bcc Fe [Im-3m]
functional: PBEsol
current-weighted MFP at room temperature: 11 nm
spin polarisation of the current towards the majority spin: 21 %

CaMn3V4O12 [Im-3]
functional: PBEsol
current-weighted MFP at room temperature: 4.1 nm
spin polarisation of the current towards the majority spin: 18 %